{"formula": "Bi2MnF8", "sg": "C2/m", "xc": "r²SCAN+U", "main component Vzz of the EFG tensor at Bi [×10²¹ V/m²]": -16.8, "Bi quadrupolar asymmetry parameter ηQ": 0.73, "absolute value of eQV_zz/h at the bismuth nucleus [MHz]": 172, "highest-frequency Bi NQR line [MHz]": 27.4, "main component Vzz of the EFG tensor at Mn [×10²¹ V/m²]": -2.30, "Mn quadrupolar asymmetry parameter ηQ": 0.50}
{"formula": "tetragonal CaCr2O8Sr", "sg": "I-4m2", "xc": "DFT-r2SCAN", "powder SHG coefficient [pm/V]": 0.41, "maximum SHG coefficient d for parallel pump and harmonic polarizations [pm/V]": 0.56, "Miller's rule coefficient Δ [pm/V]": 0.035}
{"formula": "rhombohedral CaNi2Pt", "sg": "R-3m", "xc": "DFT-r2SCAN", "main component Vzz of the EFG tensor at Ni [×10²¹ V/m²]": -1.58, "absolute value of eQV_zz/h at the nickel nucleus [MHz]": 6.20, "highest-frequency Ni NQR line [MHz]": 3.12}
{"formula": "AgGaSnTe4", "sg": "I-4", "xc": "r²SCAN+rVV10 and r²SCAN", "maximum longitudinal piezoelectric modulus e [C m⁻²]": 0.18, "longitudinal d_max [pC/N]": 5.3, "maximum shear piezoelectric response d_shear [pC/N]": 16.6, "unsigned hydrostatic piezo coefficient dh [pC/N]": 0.0, "maximum longitudinal piezoelectric voltage coefficient g33* [mV m/N]": 45.3, "largest electromechanical coupling k_t² [%]": 0.5}
{"formula": "tetragonal MgRuSc4", "sg": "P4/mmm", "xc": "DFT-r2SCAN", "N_3d(EF) of Sc in states/(eV·Sc atom)": 0.65, "N_4d(EF) of Ru in states/(eV·Ru atom)": 0.24}
{"formula": "Cs3Cd2MnF9", "sg": "P-3m1", "xc": "r²SCAN+U", "energy above hull (E_hull) [meV/atom]": 0.0, "crystal density [g cm⁻³]": 5.43}
{"formula": "tetragonal BiIn8Mg2", "sg": "P4/mmm", "xc": "DFT-r2SCAN", "density of states at the Fermi level with spin-orbit coupling [per eV per atom]": 0.40}
{"formula": "tetragonal AgLaSrZn", "sg": "P4mm", "xc": "DFT-r2SCAN", "calculated band gap [eV]": 0.00}
{"formula": "hexagonal MoN2 (molybdenum dinitride)", "sg": "P6_3/mmc", "xc": "r²SCAN+rVV10", "net spin moment [Bohr magnetons per atom]": 0.00}
{"formula": "orthorhombic SrY2O4 (strontium yttrate)", "sg": "Cmcm", "case": "Mg_Y", "xc": "r²SCAN with HSE06 band edges", "unpaired-electron count n_unp at a net charge of +1": 0.00, "unpaired-electron count n_unp at a net charge of 0": 1, "unpaired-electron count n_unp at a net charge of -1": 0.00}
{"formula": "CdSe", "sg": "P63mc", "case": "Gd on Cd's site, site 2a at 0 0 0", "xc": "DFT-HSE06", "remark": "4f levels left out", "(+/0) defect level above the top of the valence band [eV]": 1.54, "(+/0) defect level below the bottom of the conduction band [eV]": 0.02}
{"formula": "hexagonal HfSnZr", "sg": "P-62m", "xc": "DFT-r2SCAN", "bulk modulus B [GPa]": 118}